DFT results

Bi2CoPtO8 (space group Cmmm)
functional: r²SCAN+U
largest sphere-integrated spin magnetisation: 2.50 Bohr magnetons

MnRuRhGa (space group F-43m)
functional: r2SCAN
largest sphere-integrated spin magnetisation: 3.54 Bohr magnetons

CaMo2O4 (space group No. 63)
functional: r²SCAN+U
largest sphere-integrated spin magnetisation: 1.65 Bohr magnetons
stabilization energy of the best altermagnetic state over the best competing magnetic state: -131 meV per magnetic atom

CrPd12Te3 (space group P4/mmm)
functional: r2SCAN
largest sphere-integrated spin magnetisation: 3.54 Bohr magnetons